Calculations on CaNi2(P2O7)2 (P1) with r2SCAN+U yield a m_e* of 32.00 m_e.